Computed values

Calculations on m-hafnium oxide with r2SCAN yield a band edge's slope at 300 K (valence edge at a fixed lattice) of 0.36 meV/K, a band edge's zero point shift (valence edge at a fixed lattice) of 260 meV and a band edge's shift at 300 K (valence edge at a fixed lattice) of 320 meV.
Calculations on GaAlSb2 [I-42d] with r2SCAN yield a band edge's slope at 300 K (conduction edge at a fixed lattice) of -0.18 meV/K, a band edge's zero point shift (conduction edge at a fixed lattice) of -18 meV and a band edge's shift at 300 K (conduction edge at a fixed lattice) of -60 meV.
Calculations on spinel zinc gallate [Fd-3m] with r2SCAN yield a band edge's slope at 300 K (conduction edge at a fixed lattice) of -0.21 meV/K, a band edge's zero point shift (conduction edge at a fixed lattice) of -134 meV and a band edge's shift at 300 K (conduction edge at a fixed lattice) of -163 meV.
Calculations on Na2PdC2 [P-3m1] with r2SCAN yield a band edge's slope at 300 K (valence edge at a fixed lattice) of 0.27 meV/K, a band edge's zero point shift (valence edge at a fixed lattice) of 70 meV and a band edge's shift at 300 K (valence edge at a fixed lattice) of 126 meV.
Calculations on corundum-type In2O3 [R-3c] with r2SCAN yield a band edge's slope at 300 K (conduction edge at a fixed lattice) of -0.16 meV/K, a band edge's zero point shift (conduction edge at a fixed lattice) of -91 meV and a band edge's shift at 300 K (conduction edge at a fixed lattice) of -117 meV.